Ca3PbH2 (Cmcm), (110) surface, 20.8 Å film / DFT-HSE06 (remark: doubtful: it includes the strain energy of another functional's geometry) / surface energy γ: 0.85 J m-2
Cr2FeP3 (Pnma), (010) surface / DFT-r2SCAN / surface energy γ: 1.68 J m-2